Simulation summary

Compound  Symmetry  System  Theory  Remark  Result  experiment
trigonal Zr3IrGa5  P31m, No. 157  -  r2SCAN+SOC  -  mean density of states in a window of roughly ±0.4 eV centred on EF 0.407 states/eV per atom  -
monoclinic Cu2VTe3S  Cm, No. 8  -  r2SCAN+D3(BJ)  -  mean density of states in a window of roughly ±0.4 eV centred on EF 0.471 states/eV per atom; highest Γ-point phonon frequency of the simulation cell 462.1 cm-1; E_mix (ref. Cu2VS4 and Cu2VTe4, both P-42m) -14.95 meV per atom  -
rhombohedral SnGeIn4Se8  R3m, No. 160  -  HSE06  -  mean density of states in a window of roughly ±0.4 eV centred on EF 0.177 states/eV per atom  -
triclinic ScICl  P1, No. 1  +1.5% (001) biaxial strain, out-of-plane dimension fixed  rev-vdW-DF2  doubtful: the average over energy may be far from the value at the Fermi level itself, and can even change the other way  mean density of states in a window of roughly ±0.4 eV centred on EF 0.736 states/eV per atom  -
monoclinic CoPdPt6Si4  Pm, No. 6  -  MS-PBEl  -  mean density of states in a window of roughly ±0.4 eV centred on EF 0.332 states/eV per atom  -
monoclinic TaCr2MnO8  Cm, No. 8  -  PBEsol  -  mean density of states in a window of roughly ±0.4 eV centred on EF 0.280 states/eV per atom; degree of spin polarisation around EF 67.85 %; highest spin moment of any atom 2.744 μB  -
orthorhombic RhInSn  Ima2, No. 46  -  LDA  -  mean density of states in a window of roughly ±0.4 eV centred on EF 0.477 states/eV per atom  -
hexagonal Nb3VSe8  P-6m2, No. 187  -  HSE06+D3(BJ)  -  mean density of states in a window of roughly ±0.4 eV centred on EF 0.241 states/eV per atom; degree of spin polarisation around EF -35.58 %; highest spin moment of any atom 1.321 μB  -
rhombohedral Sc8ZrN6  R-3, No. 148  at 3 GPa  PBEsol  -  mean density of states in a window of roughly ±0.4 eV centred on EF 0.352 states/eV per atom  -
monoclinic SrPb2  P21/m, No. 11  at the lattice parameters of SrSb2  PBEsol  -  mean density of states in a window of roughly ±0.4 eV centred on EF 0.647 states/eV per atom  -
tetragonal Mg2Zr2Zn  I4/mmm, No. 139  -  SG4  -  mean density of states in a window of roughly ±0.4 eV centred on EF 0.750 states/eV per atom  -
CaCdSi  Cmcm  -  r2SCAN-L  -  mean density of states in a window of roughly ±0.4 eV centred on EF 0.173 states/eV per atom  -
rhombohedral Pd4Ag3Au  R-3m, No. 166  -  LDA  -  mean density of states in a window of roughly ±0.4 eV centred on EF 0.612 states/eV per atom  -
L12 TiRh3  -  substitutional Au on the Rh site, 1 in every 24 substituted  vdW-DF-cx  -  mean density of states in a window of roughly ±0.4 eV centred on EF 0.866 states/eV per atom  -
monoclinic Fe2Al9  P21/c, No. 14  -  HSE06  -  mean density of states in a window of roughly ±0.4 eV centred on EF 0.307 states/eV per atom  -
orthorhombic SrCu2O3  Cmmm, No. 65  substitutional F on the O site (3-fold site), 5.56% F-doped  HSE06  -  mean density of states in a window of roughly ±0.4 eV centred on EF 0.227 states/eV per atom  -
tetragonal TaRuCoGa  P4/nmm, No. 129  -  HSE03  -  mean density of states in a window of roughly ±0.4 eV centred on EF 0.254 states/eV per atom  -
FeCoSi  Pnma  -1.2% biaxial strain in the (010) plane  r2SCAN  -  mean density of states in a window of roughly ±0.4 eV centred on EF 0.747 states/eV per atom; degree of spin polarisation around EF -53.46 %; highest spin moment of any atom 2.189 μB  -
Ta6HfRu  Pmmm  -  r2SCAN  -  mean density of states in a window of roughly ±0.4 eV centred on EF 0.981 states/eV per atom; energy relative to the ordered I4/mmm structure -22.60 meV per atom  -
monoclinic VMo6  C2/m, No. 12  -  r2SCAN  -  mean density of states in a window of roughly ±0.4 eV centred on EF 0.544 states/eV per atom  -
cubic TiCu5  F-43m, No. 216  -  HSE06  -  mean density of states in a window of roughly ±0.4 eV centred on EF 0.420 states/eV per atom  -
L12 CrPt3  Pm-3m, No. 221  -  PBEsol  -  mean density of states in a window of roughly ±0.4 eV centred on EF 1.088 states/eV per atom; degree of spin polarisation around EF 59.18 %; highest spin moment of any atom 2.652 μB; magnetocrystalline anisotropy K per atom (K > 0 for an easy axis) 0.000 meV per atom; magnetocrystalline anisotropy energy density (positive for an easy axis) 0.000 MJ/m³; orbital magnetic moment of the most magnetic element 0.140 μB  ordered moment 2.22 μB (for Cr, 300 K, ordered alloy)
Cu3Al  I4/mmm  Pd substituting for Cu (site 2 of 2), 6.67% Pd  HSE06  -  mean density of states in a window of roughly ±0.4 eV centred on EF 0.245 states/eV per atom  -
hexagonal Zr2NiSi3  P63/mmc, No. 194  -  revTPSS  -  mean density of states in a window of roughly ±0.4 eV centred on EF 0.412 states/eV per atom  -
orthorhombic Au4In3Sb  Pmm2, No. 25  -  WC  -  mean density of states in a window of roughly ±0.4 eV centred on EF 0.346 states/eV per atom  -
tetragonal MgInZr8Cu2  I4/mmm, No. 139  -  r2SCAN+SOC  -  mean density of states in a window of roughly ±0.4 eV centred on EF 0.789 states/eV per atom  -
monoclinic ordered Ge0.75Si0.25C  Pm, No. 6  substitutional Ga on the Si site, 1 in every 4 substituted  GFN1-xTB (tight binding)  doubtful: it relaxed to a cell whose proportions differ from the given one's by over 8%  mean density of states in a window of roughly ±0.4 eV centred on EF 0.260 states/eV per atom  -
A15 Mo3Ge  -  substitutional Ta on the Ge site, 1 in every 8 substituted  r2SCAN  -  mean density of states in a window of roughly ±0.4 eV centred on EF 0.524 states/eV per atom  -
rhombohedral SrNiCuGa  R3m, No. 160  substitutional Zn on the Cu site, 1 in every 8 substituted  r2SCAN+SOC  -  mean density of states in a window of roughly ±0.4 eV centred on EF 0.524 states/eV per atom  -
HfZr3N2  Cmmm  -  r2SCAN+SOC  -  mean density of states in a window of roughly ±0.4 eV centred on EF 0.438 states/eV per atom  -
Sr2Cu4GeAs3  P-4m2  neutral As interstitial, 30-atom cell  HISS  -  mean density of states in a window of roughly ±0.4 eV centred on EF 0.246 states/eV per atom  -
WN  Pm-3m  neutral W vacancy, 48-atom cell  PBEsol  -  mean density of states in a window of roughly ±0.4 eV centred on EF 0.268 states/eV per atom  -